With r2SCAN, we obtain for Al2 C2 Ti3 V1 [P3m1] a formation energy of -0.7 eV/atom.
With r2SCAN+rVV10, we obtain for Sb1 Sn2 Te1 [R-3m] a states at the Fermi level of 0.56 per eV per atom.
With HSE06+SOC, we obtain for electrons in Cd3ZnS4 [P-43m] a Seebeck coefficient at 900 K (doping 1e+18 per cm³) of -420 μV/K, a Seebeck coefficient at 900 K (doping 1e+19 per cm³) of -229 μV/K and a Seebeck coefficient at 900 K (doping 1e+20 per cm³) of -82 μV/K.
With Boltzmann equation in the hybrid HSE06, we obtain for wurtzite BeO [P63mc] (temperature: 300) a mean lattice thermal conductivity at 300 K by the Boltzmann equation in HSE06 of 388.94 W/(m K), a lattice thermal conductivity in its worst direction at 300 K by the Boltzmann equation in HSE06 of 386.29 W/(m K), a ratio of the best direction's lattice thermal conductivity to the worst's at 300 K by the Boltzmann equation in HSE06 of 1.01, a mean width of the phonons, as a share of their frequency, at 300 K by the Boltzmann equation in HSE06 of 0.17 % and a share of the lattice thermal conductivity that is tunnelling between modes at 300 K by the Boltzmann equation in HSE06 of 0.03 %. Experiment gives BeO (P63mc) a thermal conductivity of 270 W/(m K) (ceramic, 298 to 573 K).